Simulation summary

When BaTeBr6 [C2/m] is calculated with DFT (r2SCAN), the cell volume (16 atoms) is 594.1 Å³.
We ran DFT (PBEsol) on BiSrO2I [Cmcm] and found that its cell volume (20 atoms) is 450.8 Å³ and its volume per atom is 22.54 Å³.
When orthorhombic Ni2BaP4 is calculated with DFT (r2SCAN), the cell volume (Z = 2) is 245.7 Å³ and the volume per atom is 17.55 Å³.
We ran rigid-ion Morse (force field) on Sc4GeO8 [C2/m] and found that its cell volume is 337.1 Å³, its number of formula units Z is 2 and its volume per atom is 12.96 Å³.
We ran rVV10 on ZnMg4Ag [Cmmm] and found that its cell volume (12 atoms) is 237.1 Å³ and its volume per atom is 19.75 Å³.
We ran DFT (PBE) on GaScMg3O6 [R3m] and found that its cell volume (hexagonal axes, Z = 3) is 396.1 Å³.
We ran DFT (PBEsol) on SnK4GeSe2Te2 [Pm] and found that its cell volume is 366.2 Å³ and its number of atoms in the cell is 10.
We ran DFT (r2SCAN) on CdGe4Se5 [I4/mmm] and found that its cell volume is 447.5 Å³ and its number of formula units Z is 2.
We ran DFT (r2SCAN) on ReSr2N3 [C2/c] and found that its cell volume (48 atoms) is 767.0 Å³.
When Al2Ru3CoNb4 [C2] is calculated with PET-OMat-S (machine-learned potential), the cell volume is 322.2 Å³ and the number of formula units Z is 2.
When Zn2Cd2SSe2Te [Cm] is calculated with hybrid DFT (HSE06), the cell volume (16 atoms) is 421.4 Å³.
We ran DFT (PBEsol) on NaCl-type LaSb and found that its cell volume is 274.1 Å³, its number of atoms in the cell is 8 and its volume per atom is 34.26 Å³.
We ran DFT (r2SCAN) on Rb3CO3F [R-3c] and found that its cell volume (hexagonal axes) is 898.6 Å³ and its number of atoms in the cell is 48.
When Cu2PtTe6 [P-31m] is calculated with DFT (PBEsol), the cell volume (9 atoms) is 209.7 Å³.
When Ti2TaS6 [C2/m] is calculated with r2SCAN+rVV10, the cell volume is 348.6 Å³, the number of formula units Z is 2 and the volume per atom is 19.37 Å³.
We ran DFT (r2SCAN) on Sr2RhAg2 [C2/m] and found that its cell volume (20 atoms) is 526.4 Å³ and its volume per atom is 26.32 Å³.
When Bi2GeO5 [Cmc21] is calculated with DFT (r2SCAN), the cell volume (32 atoms) is 468.8 Å³.
When hexagonal ZnTe [P63mc] is calculated with CHGNet 0.3.0 (machine-learned potential), the cell volume is 118.6 Å³ and the number of formula units Z is 2.
We ran PET-OMAD-S (machine-learned potential) on Ta4WMoAg2 [Amm2] and found that its cell volume is 269.9 Å³ and its number of formula units Z is 2.
We ran OFR2 on Ni2YbSi2 [I4/mmm] and found that its cell volume (10 atoms) is 146.9 Å³.
When HfCdCu2O4 [P-3m1] is calculated with DFT (PBE), the cell volume (8 atoms) is 115.7 Å³.
When HgCu2SiSe4 [I-42m] is calculated with PET-OMAD-S (machine-learned potential), the cell volume (Z = 2) is 352.2 Å³.
When Cu2AgAl [P-3m1] is calculated with PET-OMat-S (machine-learned potential), the cell volume (Z = 1) is 57.04 Å³.
When SnSi2GeO8 [C2] is calculated with SevenNet-l3i5 (machine-learned potential), the cell volume is 390.6 Å³ and the number of formula units Z is 2.